Within r²SCAN+rVV10, Cl6InNaSr2 [R3] is found to have an electron mass (in the ab plane) of 1.3 m_e and an electron mass (along c) of 0.97 m_e. CCe3Cl5 [C2/c] was studied in r²SCAN+U, where its calculated band gap equals 1.44 eV. PtRh2V [P4/mmm] was studied in HSEsol, where its mean Fermi velocity equals 4.561 10⁵ m/s. Within r2SCAN, InS6ScY2 [R3] is found to have a strongest infrared line of 249 cm-1, a strongest infrared line's intensity of 2776 km/mol, a total infrared intensity of 6850 km/mol and a highest polar longitudinal frequency of 363 cm-1. Within r²SCAN+rVV10, Au(110)/RuIn3(101) (remark: this method failed a lab check: work of separation) is found to have a work of separation of 2.63 J/m². Within r2SCAN, rock-salt lanthanum monoxide is found to have a colour CIELAB (L*) of 88, a colour CIELAB (a*) of -13, a colour CIELAB (b*) of 39 and a colour CIELAB (C*) of 41. A (110)-oriented surface of PoYb [Fm-3m] (PoYb-terminated, with PoYb beneath) was studied in r²SCAN+rVV10, where its tensile surface stress averaged over directions equals 0.5 N/m. Within SevenNet-0 (machine-learned potential), anatase-type zirconium(IV) oxide is found to have an energy relative to the Pca21 structure of -4.94 meV/atom. Al3MnSb3Se [R3m] was studied in HSE06, where its volume equals 28.6 Å³ per atom. Within r²SCAN+rVV10, Na3La3ZrTe8 [R-3m] is found to have a nearest neighbours (Zr–Te) of 2.96 Å, a nearest neighbours (La–Te) of 3.20 Å and a nearest neighbours (Na–Te) of 3.21 Å. Within r2SCAN, ZnGe2Cl6 [P-31m] is found to have an energy of formation of -0.98 eV per atom. Tl2SeO3 [C2/m] was studied in r²SCAN+rVV10, where its volume equals 20.2 Å³ per atom. Within r2SCAN, Rh2O3(II)-type gallium sesquioxide is found to have a bulk modulus of 235 GPa. Experiment gives Ga2O3 (β, C2/m) a bulk modulus of 202 GPa. Within MACE-MPA-0 (machine-learned potential), FeLiO6Pb2 [R3] is found to have a shear modulus (Hill average) of 47.10 GPa, a Young's modulus (Hill average) of 119.1 GPa, an elastic constant C11 of 174.6 GPa, an elastic constant C12 of 70.91 GPa, an elastic constant C13 of 43.45 GPa and an elastic constant C33 of 117.1 GPa. Within r²SCAN+U, MgFeSi2O6 [C2/c] is found to have an elastic constant (C46) of -2.1 GPa. Within r2SCAN, Ge4Pd3SnSr2 [P-4m2] is found to have a states at the Fermi level of 0.34 per eV per atom. IrRh4Ta5 [P4/mmm] was studied in r2SCAN, where its calculated band gap with spin-orbit coupling equals 0.00 eV. A neutral O vacancy (site 1 of 2) in Ni2GaGeO6 [R3] (40-atom cell) was studied in r2SCAN, where its mean outward shift of the defect site's first shell of neighbours equals 0.031 Å and its largest shift of a host atom equals 0.184 Å. Within r²SCAN+rVV10, Ba2Cl2Te [P-3m1] is found to have an energy above hull of 18 meV/atom, a cohesive energy of 4.56 eV/atom, a density of 4.29 g/cm³ and a formation energy with spin-orbit coupling of -2.643 eV/atom. Within r2SCAN, Cs3O10PU2 [C2/c] is found to have a field gradient Vzz (P) of 0.71 ×10²¹ V/m² and a field gradient's asymmetry (P) of 0.11. ScRhTe [F-43m] (+0.75% biaxial strain in the (001) plane) was studied in r2SCAN, where its lowest optical phonon at the zone centre (negative if imaginary) equals 164.4 cm⁻¹. Within r2SCAN, LaRhGa [Pnma] is found to have a states at the Fermi level of 0.51 per eV per atom. Within r2SCAN, La6ReO12 [R-3] is found to have a mean Bader basin volume (La) of 18.9 Å³, a mean Bader basin volume (Re) of 10.0 Å³ and a mean Bader basin volume (O) of 15.0 Å³. A Sc vacancy (V_Sc) in xenotime-type scandium orthoarsenate was studied in r²SCAN with HSE06 band edges (remark: further charges may be stable), where its emission width at 300 K (electron capture at charge -2) equals 0.70 eV. Within SevenNet-l3i5+D3(BJ) (machine-learned potential), a neutral H vacancy (V_H) in portlandite (CaH2O2) (45-atom supercell, referenced to the pure elements) is found to have a defect formation energy of 2.57 eV. Holes in ClO4Sb3 [P2/c] was studied in r²SCAN with spin–orbit coupling, where its Seebeck coefficient at 900 K (doping 1e+18 per cm³) equals 791 μV/K, its Seebeck coefficient at 900 K (doping 1e+19 per cm³) equals 592 μV/K, its Seebeck coefficient at 900 K (doping 1e+20 per cm³) equals 394 μV/K and its Seebeck coefficient at 900 K (doping 1e+21 per cm³) equals 194 μV/K. Al3Cu3Ni2 [P-1] was studied in r2SCAN, where its plasma frequency equals 5.63 eV, its rms Fermi velocity equals 6.84 ×10⁵ m/s, its resistivity times mean free path equals 11.3 ×10⁻¹⁶ Ω m², its lowest plasma frequency equals 5.16 eV, its highest plasma frequency equals 6.11 eV and its resistivity times mean free path along best axis equals 9.81 ×10⁻¹⁶ Ω m². B2BaO6Y [R-3] was studied in r2SCAN, where its resistivity times mean free path along worst axis equals 123 ×10⁻¹⁶ Ω m² and its spin polarisation of current equals -100 %. Within HSE06, Al substituting for Ga in rock-salt GaTe [Fm-3m] (1 in 27) (remark: doubtful) is found to have a density of states within about 0.4 eV of the Fermi level of 0.406 states/eV per atom. Within r²SCAN+rVV10, Cs2I5PaTe [I4mm] is found to have an energy above hull of 48 meV/atom, a cohesive energy of 3.41 eV/atom, a density of 5.15 g/cm³ and a formation energy with spin-orbit coupling of -1.389 eV/atom. Within r2SCAN, AuGaN2V4 [P-6m2] is found to have a volume of 12.1 Å³ per atom. Within r²SCAN+U+rVV10, molybdenum(V) fluoride [C2/c] is found to have a field gradient Vzz (Mo) of -20.2 ×10²¹ V/m², a field gradient's asymmetry (Mo) of 0.67, a quadrupole coupling size (Mo) of 10.7 MHz and a highest NQR line (Mo) of 3.00 MHz.